DFT results

cristobalite-type BAsO4 by r²SCAN → conventional cell volume 137.0 Å³, number of atoms in the cell 12
Cu5Zn4Al in P4/mmm by r²SCAN → volume of the conventional unit cell (Z = 1) 125.2 Å³
Cs2Ga2As2O in C2/m by GGA-PBEsol → volume of the conventional unit cell (14 atoms) 361.8 Å³, volume per atom 25.84 Å³
TiCu3 in Pm-3m by HSE (remark: doubtful) → volume of the unit cell (Z = 1) 54.34 Å³, volume per atom 13.58 Å³
T′-La2CuO4 by r2SCAN+U → unit cell volume 201.7 Å³, number of formula units Z 2
AgBe2C in P-3m1 by r²SCAN → volume of the unit cell 40.08 Å³, number of formula units Z 1
Ti2Rh8ZnIn3Ga2 in I4/mmm by PET-MAD-S 1.6 (machine-learned potential) → cell volume V (32 atoms) 476.8 Å³
Lu5Ir4Si10 in P4/mbm by r²SCAN → volume of the conventional unit cell (38 atoms) 651.7 Å³
CrIr2O6 in P42/mnm by r2SCAN+U → unit cell volume (18 atoms) 186.3 Å³
CaLa2GeBr4 in P-3m1 by r2SCAN+rVV10 → conventional cell volume 264.6 Å³, number of formula units Z 1
Sr6CoRuSi in P21/m by r²SCAN → unit cell volume (36 atoms) 1467 Å³
TaAu6Ag in C2/m by GGA-PBEsol → cell volume V (16 atoms) 270.2 Å³, volume per atom 16.89 Å³
Cs2TlGaF6 in Fm-3m by r²SCAN → unit cell volume (Z = 4) 768.4 Å³, volume per atom 19.21 Å³
ordered SnSi1.5Ge0.5Sb4 in Pm by r²SCAN → cell volume V (14 atoms) 442.3 Å³, volume per atom 31.59 Å³
GaP4N7 in C2/c by r2SCAN+rVV10 → volume of the unit cell (48 atoms) 551.0 Å³, volume per atom 11.48 Å³
AlSb by CHGNet 0.3.0+D3(BJ) (machine-learned potential) → cell volume (8 atoms) 230.3 Å³, volume per atom 28.79 Å³
orthorhombic CV2 by r²SCAN → cell volume V (12 atoms) 129.9 Å³, volume per atom 10.82 Å³
monoclinic ZrO2 by PET-OMAD-S (machine-learned potential) → unit-cell volume 139.3 Å³, number of formula units Z 4
Ir8AgPtCu2 in Imm2 by r²SCAN → cell volume V (Z = 2) 340.1 Å³, volume per atom 14.17 Å³
Co4ZnGaN2 in P-6m2 by PET-OMat-S (machine-learned potential) → volume of the conventional unit cell (Z = 1) 83.17 Å³
perovskite LaRhO3 by r2SCANh → conventional cell volume (20 atoms) 248.4 Å³
CrMn2Pt in P4/mmm by TM (remark: doubtful) → volume of the conventional unit cell 53.83 Å³, number of atoms in the cell 4, volume per atom 13.46 Å³
PbSeO3 in P21/m by LDA → unit cell volume (Z = 2) 149.9 Å³, volume per atom 14.99 Å³
BaAs2Sb in C2/m by HISS → cell volume V (16 atoms) 490.3 Å³, volume per atom 30.65 Å³